Simulation summary

Task: estimate the r2SCAN result for ScZrAu₂Zn₂ in P3̄m1, #164.
Answer: hydrostatic bulk modulus 102 GPa

Q: What does r2SCAN give for Y₂Ag₃ScS₆ in C2/m, #12?
A: The hydrostatic bulk modulus is 18.6 GPa.

Task: estimate the r2SCAN result for La₅Pt₂Ag in I4/mcm, #140.
Answer: hydrostatic bulk modulus 44.8 GPa

Task: estimate the r2SCAN result for AlTa3(PO4)6 in R3.
Answer: hydrostatic bulk modulus 84.7 GPa

Task: estimate the r2SCAN result for SrNi₆As₂ in P4/mmm, #123.
Answer: hydrostatic bulk modulus 89.9 GPa

Task: estimate the r2SCAN result for Zr₁₁Os₄ in Fm3̄m, #225.
Answer: hydrostatic bulk modulus 143 GPa

Q: What does r2SCAN+rVV10 give for CdGa₄Sb₄S in R3m, #160?
A: The hydrostatic bulk modulus is 56.5 GPa.

Q: What does r2SCAN give for Sc₄Ru₇As₆ in Im3̄m, #229?
A: The hydrostatic bulk modulus is 182 GPa.

Q: What does r2SCAN+rVV10 give for C24H24N2O8 in P-1?
A: The hydrostatic bulk modulus is 9.8 GPa.

Q: What does r2SCAN+U give for LaW₈O₂₄ in I4/mmm, #139?
A: The hydrostatic bulk modulus is 248 GPa.

Q: What does r2SCAN give for CoPdSn₄ in P4/mmm, #123?
A: The hydrostatic bulk modulus is 86.9 GPa.

Q: What does r2SCAN give for RhSn₄S₈ in R3̄m, #166?
A: The hydrostatic bulk modulus is 56.6 GPa.